First-principles data

Compound	Space group	Functional	Result
Rb2ReI4Br2	C2/m	r²SCAN+rVV10	energy offset ΔE to the next same-spin valence band 0.08 eV
MgCd2TeSe2	I-4m2	r²SCAN+rVV10	net spin moment 0.0 μ_B/atom
CsRbTe	P4/nmm, No. 129	SevenNet-0 (machine-learned potential)	enthalpy of formation -1.0 eV atom⁻¹
C12H16Br2CuN4O2	P-1, No. 2	r²SCAN+rVV10	net spin moment 0.0 μ_B/atom